First-principles data

formula & space group & system & experiment & method & remark & highest zone-center phonon [cm-1] \\
\hline
Na2S2O8 & P-1 & - & - & r2SCAN & without LO-TO splitting & 1292 \\
AgZr$_2$Lu$_2$ & I4/mmm & lattice fixed to that of Sc$_2$Zr$_2$Ag & - & SevenNet-0 (machine-learned potential) & without LO-TO splitting & 150 \\
NiBiSbO$_6$ & P4$_2$nm & - & - & r2SCAN+U & without LO-TO splitting & 737 \\
InCrO4 & Cmcm & - & - & r2SCAN+U & without LO-TO splitting & 923 \\
Ga$_2$Si$_2$O$_7$ & C2/m & - & - & r2SCAN & without LO-TO splitting & 1234 \\
AgDySe$_2$ & P2$_1$2$_1$2$_1$ & - & - & r2SCAN & without LO-TO splitting & 207 \\
MnGe$_4$Te$_5$ & I4 & - & - & PET-OMat-S (machine-learned potential) & not the ground state; without LO-TO splitting & 143 \\
RbMo(SO4)2 & P-3 & - & - & r2SCAN+U & without LO-TO splitting & 1283 \\
Hf$_5$S$_3$Se$_5$Te$_2$ & P3m1 & biaxially strained by +1.5% in the (0001) plane & - & r2SCAN+D3(BJ) & without LO-TO splitting & 302 \\
AlGa$_2$NP$_2$ & I$\bar{4}$m2 & +3% axial strain in the [001] direction & - & PBEsol & without LO-TO splitting & 515 \\
PdNiCsF$_5$ & Imma & - & - & r2SCAN+U & without LO-TO splitting & 555 \\
BiSbV2O8 & P2 & +1.5% biaxial strain in the (100) plane & - & r2SCAN & without LO-TO splitting & 902 \\
rhombohedral In$_2$GaAlAs$_4$ & R3m, no. 160 & - & - & PBEsol & without LO-TO splitting & 355 \\
Sn$_2$ZrS$_3$Se$_3$ & P3m1 & - & - & rVV10 & without LO-TO splitting & 306 \\
Ga$_5$AuZr$_3$ & P$\bar{6}$2m & - & - & PET-OMat-S (machine-learned potential) & without LO-TO splitting & 218 \\
Hf2FeIr2CoGa2 & P-4m2 & - & - & MACE-MPA-0 (machine-learned potential) & without LO-TO splitting & 201 \\
RhLa$_2$C & Immm & - & - & MACE-MPA-0 (machine-learned potential) & without LO-TO splitting & 633 \\
Sr$_2$SH$_2$ & P$\bar{3}$m1 & - & - & vdW-DF-cx & without LO-TO splitting & 889 \\
Cd3ZnSe3Te & Pm & -2.4% biaxial strain in the (010) plane & - & r2SCAN & without LO-TO splitting & 220 \\
Zn$_2$Au$_2$La & I4/mmm & +1% axial strain in the [001] direction & - & PBEsol & without LO-TO splitting & 164 \\
MoNbO$_4$ & Cmmm & - & - & PBEsol+U & has imaginary modes; without LO-TO splitting & 764 \\
Ti$_4$SiC$_2$As & P$\bar{6}$m2 & - & - & PBEsol & without LO-TO splitting & 628 \\
AlInPSb & Pmm2 & at 1 gigapascals & - & r2SCAN & without LO-TO splitting & 375 \\
Lu$_2$O$_2$Cl$_5$ & Cmmm & - & - & r2SCAN & without LO-TO splitting & 560 \\
Al$_2$In$_2$NP$_3$ & Pmm2 & +1.5% axial strain in the [010] direction & - & PBEsol & without LO-TO splitting & 638 \\
La2InGaC2O2 & P3m1 & - & - & PBEsol & without LO-TO splitting & 584 \\
CaV4O9 & P4/n & - & - & PBEsol+U & without LO-TO splitting & 1008 \\
IrSm$_2$NaO$_6$ & P2$_1$/c & - & - & r2SCAN & without LO-TO splitting & 687 \\
Hf$_2$N$_2$S & P$\bar{3}$m1 & - & - & r2SCAN & without LO-TO splitting & 620 \\
Al$_5$Pt$_2$Co & I4/mmm & - & - & EAM (force field) & without LO-TO splitting & 309 \\
tetragonal germanium dioxide & - & - & highest zone-centre phonon 870 cm⁻¹ (rutile, single crystal, B2g, Raman) & r2SCAN & without LO-TO splitting & 855 \\
TiZr$_2$S$_3$H$_3$I$_3$ & Cm & - & - & r2SCAN+D3(BJ) & without LO-TO splitting & 1171 \\